Computed values

VTa2C2 in R-3m, no. 166, compare: mixture
functional: RPBE
bandgap computed using the RPBE functional: 0.00 eV